Task: estimate the DFT (PBEsol) result for the (10-10) surface of FeCo5 (space group P-62m) (3.7 Å film).
Answer: mean nearest-neighbour distance 2.330 Å, extent of the slab's atomic coordinates along the surface normal 2.320 Å and minimum atomic pair distance r_min 2.306 Å

Task: estimate the r²SCAN+rVV10 and r²SCAN result for ZnInAlTe3Se (space group P1) (remark: signs depend on the cell's orientation).
Answer: piezoelectric matrix element d31 (strain-charge form) -0.3 pC/N, piezoelectric matrix element d32 (strain-charge form) -0.3 pC/N, piezoelectric matrix element d33 (strain-charge form) 0.5 pC/N, piezoelectric matrix element d34 (strain-charge form) -0.4 pC/N, piezoelectric matrix element d35 (strain-charge form) 0.2 pC/N and piezoelectric matrix element d36 (strain-charge form) -3.5 pC/N

Q: What does r²SCAN shifted to the HSE06 gap give for O6 Pr1 Rh1 Sr3 (space group R-3c, #167)?
A: The RI (long-wavelength limit) is 2.06, the ion-clamped dielectric constant is 4.25, the refractive index at 589 nm is 2.11, the static electronic birefringence is 0.122, the birefringence at a wavelength of 589 nm is 0.135 and the Abbe number (νd) is 27.

Task: estimate the r2SCAN meta-GGA result for Ir4 Mn1 Nb3 (space group Pmma, #51).
Answer: net magnetization 0.00 μB per atom

Task: estimate the DFT (PBEsol) result for Ag1 Ti2 V1 (space group P42/mmc, #131).
Answer: bulk modulus 149 GPa

Task: estimate the r²SCAN+rVV10, against HSE06's band edges result for interstitial Al in MgZn2Te3 (space group Cc).
Answer: defect donor level below the conduction band edge 0.40 eV, defect acceptor level above the valence band edge 2.19 eV and depth ΔE of the deepest defect level from the closer of Ec and Ev 0.72 eV

Task: estimate the DFT-LDA result for Mo3 Se6 Ta1 Te2 (space group P-6m2, #187).
Answer: calculated Eg 0.00 eV

Q: What does r2SCAN meta-GGA give for Al1 Ba1 F6 Li1 (space group P21/c, #14)?
A: The splitting of the top two valence bands is 0.00 eV.

Q: What does r2SCAN meta-GGA give for Ag14 Mg1 Pd1 (space group Amm2, #38)?
A: The plasma frequency ωp is 6.55 eV, the RMS Fermi velocity is 10.5 ×10⁵ m/s, the interconnect figure of merit ρλ is 13.2 ×10⁻¹⁶ Ω m², the min. plasma freq. is 5.85 eV, the highest plasma frequency ωp in any direction is 6.90 eV and the ρ0λ along the best axis is 12.4 ×10⁻¹⁶ Ω m².

Task: estimate the r2SCAN meta-GGA result for crystalline Cr3Ni on a-ZrO2, with 2 O/nm² at the interface (remark: a learned potential made the glass).
Answer: workfunction of the detached gate metal 4.646 eV and unrelaxed work of separation 3.233 J/m^2

Q: What does r2SCAN meta-GGA give for RbF·H2O (space group Pnma, #62)?
A: The band center of the strongest IR absorption is 3215 1/cm, the IR intensity of the most intense mode is 2046 km/mol, the total IR intensity is 3491 km/mol and the highest infrared-active longitudinal optical mode frequency is 3339 1/cm.

Q: What does SevenNet-l3i5 (machine-learned potential) give for As4 Ba1 Cr2 Cu2 Sr1 (space group C222, #21)?
A: The ΔEf is -0.58 eV per atom.

Q: What does r2SCAN meta-GGA give for sodium gallate (space group R-3m, #166)?
A: The εs is 10.1.

Task: estimate the HSE06 hybrid DFT result for a Sb_Ge center in Ge1 P4 Si1 Zn2 (space group I-4, #82).
Answer: (+/0) CTL above the VBM 1.66 eV, donor ionization energy (+/0) 0.22 eV, acceptor ionization energy (0/-) 1.88 eV and (0/-) CTL below the CBM 0.01 eV

Task: estimate the r²SCAN+SOC result for Cd1 Hg1 Te2 (space group I-42d, #122) (remark: The undoped crystal's own electrons and holes change the coefficient by 10 μV/K or more up to 10¹⁸ per cm³ at 300 K, up to 10¹⁹ at 600 K and up to 10¹⁹ at 900 K, and the second set's often at heavier doping and lower temperature too. Those values, of which some even have their sign reversed, hang on the gap, and on giving electrons and holes the same relaxation time. r2SCAN usually makes a gap too narrow. HSE06 gives these bands a gap of 0.48 eV).
Answer: Seebeck coefficient along a at zero doping and T = 300 K -169 μV K⁻¹, Seebeck coefficient along a at zero doping and T = 600 K -107 μV K⁻¹, Seebeck coefficient along a at zero doping and T = 900 K -87 μV K⁻¹, intrinsic Seebeck coefficient along the c axis at room temperature -168 μV K⁻¹, intrinsic Seebeck coefficient along the c axis at 600 K -107 μV K⁻¹ and intrinsic Seebeck coefficient along the c axis at 900 K -86 μV K⁻¹

Task: estimate the r²SCAN+rVV10 result for Nb3Al2C (110) [P4132] on KTaO3 (110) [Pm-3m].
Answer: closest atomic contact across the interface 1.81 Å and interface dipole (ID) -0.0188 eV

Task: estimate the r2SCAN meta-GGA result for Mg1 P2 Rh5 Sc1 (space group P4/mmm, #123).
Answer: ρλ along the worst axis 12.1 ×10⁻¹⁶ Ω m²

Task: estimate the HSE06+SOC result for Ag1 Ba1 S3 Sc1 (space group P21/m, #11).
Answer: intrinsic Seebeck coefficient along the direction of highest electrical conductivity at 900 K -111 μV K⁻¹, undoped Seebeck coefficient along the second-best conducting direction at 900 K -824 μV K⁻¹ and intrinsic S at T = 900 K along the principal axis with the smallest σ -47 μV K⁻¹

Q: What does HSE06 hybrid DFT give for an O_i center in Zr–Al–O glass (18.2 at.% Zr, 18.2 at.% Al and 63.6 at.% O) (averaged over sites) (remark: this method failed its lab check; a learned potential made the glass)?
A: The (+/0) CTL above the VBM is 0.81 eV, the donor ionization energy (+/0) is 4.46 eV, the acceptor ionization energy (0/-) is 2.33 eV, the (0/-) CTL below the CBM is 2.95 eV, the (-/2-) CTL above the VBM is 1.79 eV and the (-/2-) CTL below the CBM is 3.49 eV.

Task: estimate the r2SCAN meta-GGA result for the B1 Nb12 Si11 (001) surface (space group Amm2, #38).
Answer: specific surface energy 1.79 J/m^2

Q: What does r2SCAN meta-GGA give for Cu1 F2 O3 Re1 (space group P21/m, #11)?
A: The 2p orbital population per F atom (occupied states) is 5.6 and the normalized first moment of the occupied F 2p projected density of states about the VBM is -5.23 eV.

Task: estimate the r²SCAN+rVV10 result for Pd5B2 (100) [C2/c] on ZnPdF6 (01-12) [R-3] (remark: this method failed a lab check: work of separation).
Answer: separation work 2.27 J/m^2

Task: estimate the DFT (PBEsol) result for MgHfN2 (space group I41/amd) (remark: without LO-TO splitting).
Answer: highest phonon wavenumber at q = 0 (without LO–TO splitting) 566 1/cm

Task: estimate the r²SCAN-L result for ScSbSe (space group I4/mmm).
Answer: electronic DOS in a window of about ±0.2 eV centered on the Fermi energy 0.063 states/eV per atom

Q: What does r²SCAN+rVV10 give for Al1 C1 N1 Si1 (space group Pmn21, #31)?
A: The density is 3.25 g/cm³, the energy relative to the most stable decomposition products is 53 meV atom⁻¹ and the cohesive energy Ec is 6.21 eV per atom.

Q: What does r2SCAN meta-GGA give for Au8 In1 (space group I4/mmm, #139)?
A: The mean atoms-in-molecules (AIM) charge on Au is -0.12 e and the mean atoms-in-molecules (AIM) charge on In is 0.97 e.

Task: estimate the r2SCAN meta-GGA result for Al1 Au2 La2 (space group C2/m, #12).
Answer: bulk modulus 71 GPa

Q: What does r2SCAN meta-GGA give for Pd1 Rh5 Ti6 (space group Immm, #71)?
A: The ρλ along the worst axis is 14.2 ×10⁻¹⁶ Ω m².

Q: What does r²SCAN+rVV10 give for ZrW2 (110) [Fd-3m] on Cu2GeS3 (010) [Cc]?
A: The closest atomic contact across the interface is 2.31 Å and the interface dipole (ID) is -0.62 eV.

Q: What does r2SCAN meta-GGA give for Sc2 Zn3 (space group Cmcm, #63)?
A: The Sc 3d PDOS at EF (states/eV/Sc atom) is 1.01 and the Zn 3d PDOS at EF (states/eV/Zn atom) is 0.013.

Task: estimate the r²SCAN+rVV10 result for As1 Ge2 Te4 (space group C2/m, #12).
Answer: spin polarization of the current (negative for minority spin) 0.00 %, √⟨v_F²⟩ 6.17 10⁵ m/s, ħω_p (minimum over directions) 2.94 eV, product of bulk resistivity and electron mean free path 28.3 10⁻¹⁶ Ω m², ρλ figure of merit along the optimum axis 23.6 10⁻¹⁶ Ω m² and worst-axis ρλ product 34.7 10⁻¹⁶ Ω m²

Q: What does r²SCAN+U give for RbCuPdF5 (space group Pnma)?
A: The 4p orbital population per Rb atom (occupied states) is 6.0, the normalized first moment of the occupied Rb 4p projected density of states about the VBM is -9.57 eV, the 3d orbital population per Cu atom (occupied states) is 9.1, the normalized first moment of the occupied Cu 3d projected density of states about the VBM is -4.39 eV, the 4d orbital population per Pd atom (occupied states) is 8.4 and the normalized first moment of the occupied Pd 4d projected density of states about the VBM is -1.81 eV.